TlNO$_{2}$ (thallium nitrite) (P2$_{1}$); DFT (PBEsol); ΔE$_{f}$: -0.45 eV/atom; vs experiment: TlNO2 (cubic, Pm-3m): formation enthalpy = -142 kJ/mol (298 K)